{"compound": "B2 ScCd", "space_group": "Pm-3m", "method": "PBEsol", "density ρ [g/cm3]": 6.172, "mean nearest-neighbour distance [Å]": 3.018, "cell parameter a [Å]": 3.485, "average of the 8 shortest interatomic distances from the Sc site [Å]": 3.018, "measured": "a = 3.513 Å (CsCl type, 298 K)"}